DFT results

CoTaZrSi2 (100) surface (I-4m2), 3.8 Å thick film by PBEsol+DMFT → Sommerfeld coefficient γ 10.585 mJ/(mol K²)
Ni2MnTi3P6O24 (R3) by r²SCAN+U → 50 K vibrational entropy 32 J/(mol K), 100 K vibrational entropy 130 J/(mol K), 200 K vibrational entropy 364 J/(mol K), 298 K vibrational entropy 572 J/(mol K), 600 K vibrational entropy 1051 J/(mol K), 1000 K vibrational entropy 1469 J/(mol K)